DFT results

| Formula | Space group | Theory | Remark | Result |
|---|---|---|---|---|
| Cu9Mn2Sb | P4/mmm, No. 123 | DFT (LDA) | another spin order may be lower | magnetic moment per formula unit 8.01 μB |
| K4Na2S3 | Ama2 | r2SCAN+rVV10 | - | net moment 0.00 μB/formula unit |
| TaCu2LiSe4 | P-42m, No. 111 | hybrid DFT (HSE06) | - | total spin moment 0.00 μB/formula unit |
| In7Mg8SbSe16S4 | P3m1, No. 156 | HSE06+D3 | - | magnetic moment per formula unit 0.00 μB |
| TiTbLa2O6 | Cmc21, No. 36 | r2SCAN+U | 4f moments left out; the magnetic order is undecided | magnetic moment 1.0 μB per formula unit |
| K2TlFeO4 | I-4 | PBEsol0 | not the ground state | total magnetic moment 5.00 μB per formula unit |
| selenium(IV) oxide | P41212, No. 92 | r2SCAN+rVV10 | - | total spin moment 0.00 μB/formula unit |
| Sn4Pt4MnLi3 | P-43m, No. 215 | DFT (LDA) | not the ground state | net moment per formula unit 3.54 μB |
| V4Sr4O11 | Pm, No. 6 | DFT (r2SCAN) | - | total spin moment per formula unit 0.00 μB |
| AuNi2Pt3 | P4/mmm, No. 123 | DFT (r2SCAN) | - | net moment per formula unit 2.76 μB |
| SnGeTeSe | Pmn21, No. 31 | r2SCAN+rVV10 | - | net magnetic moment per formula unit 0.00 μB |
| CoMg2Sc2 | I4/mmm, No. 139 | DFT (r2SCAN) | - | magnetic moment 0.00 μB/formula unit |
| ScYSi2O4N2 | P-1, No. 2 | DFT (r2SCAN) | - | total spin moment per formula unit 0.00 μB |
| ZnCu16Sr7O24 | P1, No. 1 | r2SCAN+U | - | magnetic moment 0.00 μB per formula unit |
| Cu2ThP2 | Pnma, No. 62 | DFT (r2SCAN) | - | net magnetic moment per formula unit 0.00 μB |
| Au2Nb5 | I4/mmm, No. 139 | DFT (r2SCAN) | - | net magnetic moment per formula unit 0.00 μB |
| Cd4BeS5 | I-4 | hybrid DFT (HSE06) | - | net magnetic moment per formula unit 0.00 μB |
| MnCo5Al6 | Cmmm | DFT (r2SCAN) | - | net moment per formula unit 5.46 μB |
| AlFe3Co2Ni2 | I4mm | revPBE | another spin order may be lower | total magnetic moment 12.37 μB/formula unit |
| Mn3Si2O5(OH)4 | P31m | DFT (PBE) | - | net magnetic moment per formula unit 5.00 μB |
| Pd3SrSi5 | Pmmn, No. 59 | DFT (r2SCAN) | - | total magnetic moment 0.00 μB/formula unit |
| AgLuS2 | R-3m | r2SCAN+rVV10 | - | total magnetic moment per formula unit 0.00 μB |
| kutnohorite MnCaC2O6 | - | PBEsol+SOC | other calculations of this phase find no net moment | net magnetic moment 5.0 μB per formula unit |
| rock salt chromium mononitride | - | DFT (PBEsol) | not the ground state; doubtful | net moment 1.73 μB/formula unit |